CeRePO (space group P4/nmm) by r2SCAN → magnetic moment 0.6 μB/formula unit
EuIF (space group P4/nmm) by r2SCAN+rVV10 → magnetic moment 7.00 μB/formula unit
Sr$_{2}$LaTaO$_{6}$ (space group P-1, No. 2) by r2SCAN → magnetic moment 0.00 μB/formula unit
La3Ti4O12 (space group Im-3) by PBE → magnetic moment 0.00 μB/formula unit